C5H6ClN3 (space group P21/c) was studied in r2SCAN+rVV10, where its volume of the unit cell equals 574.2 Å³ and its number of atoms in the cell equals 60.

YFBr$_{2}$ (space group Immm, no. 71) was studied in vdW-DF, where its unit cell volume (8 atoms) equals 246.4 Å³ and its volume per atom equals 30.80 Å³.

W2Ta3 (space group C2/m) was studied in HISS, where its cell volume V equals 170.1 Å³ and its number of atoms in the cell equals 10.

Within rVV10, NbSnTeS2Se (space group No. 8) is found to have a cell volume V of 653.0 Å³ and a number of formula units Z of 4.

Ag4InSn2Sb (space group I4/mmm) was studied in HSE, where its volume of the unit cell equals 383.2 Å³ and its number of formula units Z equals 2.

ThAl4C4 (space group I4/m) was studied in LDA, where its unit cell volume equals 218.0 Å³ and its number of atoms in the cell equals 18.

Within r2SCAN+U+rVV10, Mo$_{9}$O$_{23}$F$_{8}$ (space group Pc, no. 7) is found to have a unit-cell volume (80 atoms) of 1056 Å³.

Within MACE-MPA-0+D3(BJ) (machine-learned potential), KLaC$_{2}$O$_{6}$ (space group Cm, no. 8) is found to have a unit cell volume of 277.3 Å³ and a number of atoms in the cell of 20.

FeScRuO$_{5}$ (space group P2$_{1}$/c, no. 14) was studied in r2SCAN+U, where its conventional cell volume equals 440.3 Å³ and its number of formula units Z equals 4.

Ta$_{2}$VSe$_{4}$ (space group C2/m, no. 12) was studied in r²SCAN, where its unit cell volume (Z = 2) equals 276.4 Å³.

CoGaCrS$_{4}$ (space group P3m1, no. 156) was studied in r2SCAN+rVV10, where its unit cell volume (7 atoms) equals 130.4 Å³.

CdMnBi2 (space group P4/nmm) was studied in PET-OMat-S (machine-learned potential) (remark: not the ground state), where its volume of the conventional unit cell equals 204.2 Å³, its number of atoms in the cell equals 8 and its volume per atom equals 25.53 Å³.

Th$_{3}$Pt$_{3}$Sb$_{4}$ (space group R3m, no. 160) was studied in r2SCAN+rVV10, where its unit-cell volume (hexagonal axes) equals 861.0 Å³, its number of formula units Z equals 3 and its volume per atom equals 28.70 Å³.

Ti$_{3}$Sn (space group Cmcm, no. 63) was studied in r²SCAN, where its volume of the unit cell (Z = 4) equals 284.8 Å³.

indium monotelluride (InTe) (space group R3m, no. 160) was studied in PET-MAD-S 1.6+D3(BJ) (machine-learned potential), where its unit cell volume (hexagonal axes, Z = 6) equals 422.5 Å³.

Mg2Rh3In (space group Cmmm) was studied in HSE, where its conventional cell volume (12 atoms) equals 183.0 Å³ and its volume per atom equals 15.25 Å³.

CaY$_{2}$Rh$_{2}$ (space group P4/mbm, no. 127) was studied in r²SCAN, where its unit cell volume equals 228.5 Å³ and its number of formula units Z equals 2.

TiCo$_{2}$Ni (space group Cmmm, no. 65) was studied in MACE-MPA-0 (machine-learned potential), where its unit cell volume equals 94.07 Å³ and its number of atoms in the cell equals 8.

Within r2SCAN+rVV10, NaInTe$_{2}$ (space group I-42d, no. 122) is found to have a unit cell volume of 594.6 Å³ and a number of atoms in the cell of 16.

Within r²SCAN, TiBeB (space group P6$_{3}$/mmc, no. 194) is found to have a unit cell volume (Z = 4) of 116.2 Å³.

lanthanum tantalate (LaTaO$_{4}$) (space group I-4m2, no. 119) was studied in GGA-PBEsol, where its unit cell volume equals 192.2 Å³ and its number of atoms in the cell equals 12.

Within r2SCAN+U, cubic perovskite BaFeO$_{3}$ is found to have a unit cell volume (5 atoms) of 62.15 Å³ and a volume per atom of 12.43 Å³.

beta-diniobium carbide was studied in LDA, where its conventional cell volume (Z = 3) equals 120.8 Å³.

Within r2SCAN+U, CsNpBr$_{4}$ (space group Cmcm, no. 63) is found to have a volume of the conventional unit cell of 1061 Å³ and a number of atoms in the cell of 24.

chalcopyrite silver gallium sulfide (space group I-42d, no. 122) was studied in PET-OMat-S (machine-learned potential), where its volume of the conventional unit cell (Z = 4) equals 353.8 Å³.

LaGaSe2 (space group Cmcm) was studied in PET-MAD-S 1.6 (machine-learned potential), where its volume of the unit cell (16 atoms) equals 442.3 Å³.

GaS (space group R-3m) was studied in r2SCAN+rVV10, where its cell volume V (hexagonal axes) equals 259.4 Å³, its number of atoms in the cell equals 12 and its volume per atom equals 21.62 Å³.

Within HSE, HfIn6 (space group Fm-3m) is found to have a volume of the unit cell of 699.5 Å³ and a number of formula units Z of 4.

Cd2V3O8 (space group C2/m) was studied in PET-OMat-S (machine-learned potential), where its volume of the conventional unit cell (Z = 2) equals 321.9 Å³ and its volume per atom equals 12.38 Å³.

CsLiSn$_{2}$O$_{3}$ (space group R-3c, no. 167) was studied in r2SCAN+rVV10, where its volume of the unit cell (hexagonal axes) equals 914.8 Å³, its number of formula units Z equals 6 and its volume per atom equals 21.78 Å³.

W$_{5}$Mo$_{7}$ (space group P2/m, no. 10) was studied in r²SCAN, where its unit cell volume equals 188.9 Å³ and its number of formula units Z equals 1.

yttrium monocarbide (YC) (space group C2/m, no. 12) was studied in r²SCAN, where its cell volume V (16 atoms) equals 291.7 Å³ and its volume per atom equals 18.23 Å³.